Q: What does SCAN+rVV10 give for a neutral arsenic vacancy defect (VAs) (site 4 of 5) in In2Ga4As5Sb [Pm, #6] (48 atoms per supercell, pure elements as reference) (remark: doubtful: it includes the strain energy of another functional's geometry)?
A: The defect formation energy is 2.79 eV.

Q: What does r²SCAN give for neutral antisite molybdenum on the nickel sublattice (MoNi) in NiMoF6 [R-3, #148] (32 atoms per supercell, pure elements as reference)?
A: The defect formation energy is -0.24 eV.

Q: What does r2SCAN+rVV10 give for a neutral Te vacancy in Cs2CdSnTe4 [I-42m] (Te-rich)?
A: The defect formation energy is 1.42 eV.

Task: estimate the r²SCAN result for a neutral niobium vacancy defect (VNb) (site 4 of 5) in Nb14WZn [P4/mmm, #123] (32 atoms per supercell, pure elements as reference).
Answer: defect formation energy 3.31 eV